Computed values

Q: What does DFT-r2SCAN give for YbZnIn in P6_3/mmc, no. 194?
A: The stiffness coefficient c11 is 129 GPa, the stiffness coefficient c12 is 36.4 GPa, the stiffness coefficient c13 is 30.0 GPa, the stiffness coefficient c33 is 64.5 GPa and the stiffness coefficient c44 is 37.2 GPa.

Task: estimate the r²SCAN+U result for BaFeBP2O9 in P-1, no. 2.
Answer: stiffness coefficient c45 -6.7 GPa, stiffness coefficient c46 -6.8 GPa and stiffness coefficient c56 -1.6 GPa

Q: What does DFT-r2SCAN give for HfTi3CN3 in Pm-3m, no. 221?
A: The stiffness coefficient c11 is 595 GPa, the stiffness coefficient c12 is 126 GPa and the stiffness coefficient c44 is 179 GPa.

Task: estimate the r²SCAN+U result for Ba3Sn2VO9 in C2/m, no. 12.
Answer: stiffness coefficient c11 306 GPa, stiffness coefficient c12 91.5 GPa, stiffness coefficient c13 92.5 GPa, stiffness coefficient c22 298 GPa, stiffness coefficient c23 83.5 GPa and stiffness coefficient c33 304 GPa

Q: What does r²SCAN+U give for UB4O8 in C2/c, no. 15?
A: The stiffness coefficient c44 is 119 GPa, the stiffness coefficient c55 is 148 GPa, the stiffness coefficient c66 is 110 GPa, the stiffness coefficient c15 is 6.3 GPa, the stiffness coefficient c25 is -3.2 GPa and the stiffness coefficient c35 is 11.0 GPa.

Task: estimate the DFT-r2SCAN result for K2Au3 in Immm, no. 71.
Answer: stiffness coefficient c44 12.1 GPa, stiffness coefficient c55 6.7 GPa and stiffness coefficient c66 25.4 GPa

Q: What does DFT-r2SCAN give for KBiW2O8 in C2/c?
A: The stiffness coefficient c11 is 116 GPa, the stiffness coefficient c12 is 57.7 GPa, the stiffness coefficient c13 is 75.0 GPa, the stiffness coefficient c22 is 137 GPa, the stiffness coefficient c23 is 78.5 GPa and the stiffness coefficient c33 is 157 GPa.

Task: estimate the DFT-r2SCAN result for Cr2AlB2 in Cmmm.
Answer: stiffness coefficient c44 165 GPa, stiffness coefficient c55 231 GPa and stiffness coefficient c66 178 GPa

Task: estimate the DFT-r2SCAN result for lithium tetrahydroberyllate in P2_1/c, no. 14.
Answer: stiffness coefficient c11 57.2 GPa, stiffness coefficient c12 11.3 GPa, stiffness coefficient c13 12.5 GPa, stiffness coefficient c22 66.1 GPa, stiffness coefficient c23 24.9 GPa and stiffness coefficient c33 46.7 GPa

Q: What does DFT-r2SCAN give for LaNi2Al9 in I4_1/amd, no. 141?
A: The stiffness coefficient c11 is 162 GPa, the stiffness coefficient c12 is 84.5 GPa, the stiffness coefficient c13 is 74.0 GPa, the stiffness coefficient c33 is 140 GPa, the stiffness coefficient c44 is 51.6 GPa and the stiffness coefficient c66 is 84.9 GPa.

Q: What does r²SCAN+rVV10 give for Sn4AsTe3 in P4/mmm, no. 123?
A: The stiffness coefficient c11 is 85.3 GPa, the stiffness coefficient c12 is 61.3 GPa, the stiffness coefficient c13 is 14.8 GPa, the stiffness coefficient c33 is 107 GPa, the stiffness coefficient c44 is 12.8 GPa and the stiffness coefficient c66 is 49.8 GPa.

Q: What does DFT-r2SCAN give for Ti2VZn in P4/mmm, no. 123?
A: The stiffness coefficient c11 is 157 GPa, the stiffness coefficient c12 is 108 GPa, the stiffness coefficient c13 is 101 GPa, the stiffness coefficient c33 is 152 GPa, the stiffness coefficient c44 is 88.2 GPa and the stiffness coefficient c66 is 74.4 GPa.

Q: What does DFT-r2SCAN give for Hf2Fe2Si2C in C2/m?
A: The stiffness coefficient c11 is 329 GPa, the stiffness coefficient c12 is 84.4 GPa, the stiffness coefficient c22 is 330 GPa, the stiffness coefficient c23 is 141 GPa and the stiffness coefficient c33 is 304 GPa.

Q: What does DFT-r2SCAN give for EuIrSn2 in Cmcm, no. 63?
A: The stiffness coefficient c11 is 160 GPa, the stiffness coefficient c12 is 46.2 GPa, the stiffness coefficient c13 is 91.2 GPa, the stiffness coefficient c22 is 103 GPa, the stiffness coefficient c23 is 38.6 GPa and the stiffness coefficient c33 is 126 GPa.

Q: What does DFT-r2SCAN give for Y5In2O2 in Imma, no. 74?
A: The stiffness coefficient c44 is 31.1 GPa, the stiffness coefficient c55 is 29.8 GPa and the stiffness coefficient c66 is 45.0 GPa.

Task: estimate the r²SCAN+rVV10 result for Ca2BN in C2/m, no. 12.
Answer: stiffness coefficient c44 25.7 GPa, stiffness coefficient c55 20.8 GPa, stiffness coefficient c66 13.9 GPa, stiffness coefficient c15 -5.0 GPa, stiffness coefficient c25 0.8 GPa and stiffness coefficient c35 5.3 GPa

Task: estimate the r²SCAN+U result for NaFe3(PO4)3 in C2/c.
Answer: stiffness coefficient c11 216 GPa, stiffness coefficient c12 50.0 GPa, stiffness coefficient c13 82.1 GPa, stiffness coefficient c22 179 GPa, stiffness coefficient c23 68.0 GPa and stiffness coefficient c33 216 GPa

Task: estimate the DFT-r2SCAN result for Ti12PtAl3 in P4/mmm, no. 123.
Answer: stiffness coefficient c11 157 GPa, stiffness coefficient c12 91.2 GPa, stiffness coefficient c13 97.4 GPa, stiffness coefficient c33 158 GPa, stiffness coefficient c44 60.4 GPa and stiffness coefficient c66 77.1 GPa

Task: estimate the DFT-r2SCAN result for Ba3Zn3Al in Cmcm, no. 63.
Answer: stiffness coefficient c11 66.2 GPa, stiffness coefficient c12 15.4 GPa, stiffness coefficient c13 16.5 GPa, stiffness coefficient c22 46.0 GPa, stiffness coefficient c23 15.2 GPa and stiffness coefficient c33 26.1 GPa

Q: What does DFT-r2SCAN give for CaAg2AlF8 in P2/m, no. 10?
A: The stiffness coefficient c44 is 5.0 GPa, the stiffness coefficient c55 is 32.0 GPa, the stiffness coefficient c66 is 12.4 GPa, the stiffness coefficient c15 is -13.5 GPa, the stiffness coefficient c25 is 1.6 GPa and the stiffness coefficient c35 is -0.1 GPa.

Task: estimate the DFT-r2SCAN result for MgPt6Sb in Fm-3m, no. 225.
Answer: stiffness coefficient c11 272 GPa, stiffness coefficient c12 181 GPa and stiffness coefficient c44 75.8 GPa

Q: What does r²SCAN+rVV10 give for antimony telluride in P-3m1, no. 164?
A: The stiffness coefficient c11 is 67.8 GPa, the stiffness coefficient c12 is 21.1 GPa, the stiffness coefficient c13 is 15.9 GPa, the stiffness coefficient c33 is 39.1 GPa, the stiffness coefficient c44 is 10.9 GPa and the stiffness coefficient c14 is -1.5 GPa.

Q: What does r²SCAN+rVV10 give for La5SnBi4 in I4/m?
A: The stiffness coefficient c11 is 108 GPa, the stiffness coefficient c12 is 30.8 GPa, the stiffness coefficient c13 is 17.3 GPa, the stiffness coefficient c33 is 125 GPa, the stiffness coefficient c44 is 13.2 GPa and the stiffness coefficient c66 is 27.7 GPa.

Q: What does DFT-r2SCAN give for CuAgAu in C2/m?
A: The stiffness coefficient c44 is 41.1 GPa, the stiffness coefficient c55 is 42.1 GPa, the stiffness coefficient c66 is 31.2 GPa, the stiffness coefficient c15 is -10.1 GPa, the stiffness coefficient c25 is -6.8 GPa and the stiffness coefficient c35 is 22.5 GPa.

Task: estimate the DFT-r2SCAN result for Hf2GeSi in Amm2, no. 38.
Answer: stiffness coefficient c11 238 GPa, stiffness coefficient c12 131 GPa, stiffness coefficient c13 75.5 GPa, stiffness coefficient c22 233 GPa, stiffness coefficient c23 70.9 GPa and stiffness coefficient c33 328 GPa

Q: What does DFT-r2SCAN give for Y2Pd4AlSn in P-3m1, no. 164?
A: The stiffness coefficient c11 is 178 GPa, the stiffness coefficient c12 is 103 GPa, the stiffness coefficient c13 is 80.7 GPa, the stiffness coefficient c33 is 150 GPa, the stiffness coefficient c44 is 39.1 GPa and the stiffness coefficient c14 is -4.6 GPa.

Q: What does DFT-r2SCAN give for Cu2PSe4 in I-42m, no. 121?
A: The stiffness coefficient c11 is 48.2 GPa, the stiffness coefficient c12 is 31.6 GPa, the stiffness coefficient c13 is 40.4 GPa, the stiffness coefficient c33 is 59.7 GPa, the stiffness coefficient c44 is 22.4 GPa and the stiffness coefficient c66 is 20.7 GPa.

Task: estimate the DFT-r2SCAN result for monoclinic Nb6C5.
Answer: stiffness coefficient c11 452 GPa, stiffness coefficient c12 136 GPa, stiffness coefficient c13 143 GPa, stiffness coefficient c22 459 GPa, stiffness coefficient c23 154 GPa and stiffness coefficient c33 461 GPa

Task: estimate the r²SCAN+U result for Zn2FeIrO6 in P2_1/c, no. 14.
Answer: stiffness coefficient c44 70.1 GPa, stiffness coefficient c55 74.2 GPa, stiffness coefficient c66 80.0 GPa, stiffness coefficient c15 9.5 GPa, stiffness coefficient c25 6.6 GPa and stiffness coefficient c35 -9.9 GPa

Task: estimate the r²SCAN+U result for Cu3MnO6 in P21/c.
Answer: stiffness coefficient c44 46.7 GPa, stiffness coefficient c55 81.9 GPa, stiffness coefficient c66 84.9 GPa, stiffness coefficient c15 19.9 GPa, stiffness coefficient c25 6.7 GPa and stiffness coefficient c35 18.4 GPa

Task: estimate the DFT-r2SCAN result for Fe2NiIr5 in I4/mmm.
Answer: stiffness coefficient c11 521 GPa, stiffness coefficient c12 131 GPa, stiffness coefficient c13 222 GPa, stiffness coefficient c33 421 GPa, stiffness coefficient c44 199 GPa and stiffness coefficient c66 115 GPa

Task: estimate the r²SCAN+U result for Co(SO4)F in P-1, no. 2.
Answer: stiffness coefficient c24 16.3 GPa, stiffness coefficient c25 0.5 GPa, stiffness coefficient c26 2.5 GPa, stiffness coefficient c34 -11.6 GPa, stiffness coefficient c35 2.4 GPa and stiffness coefficient c36 -4.9 GPa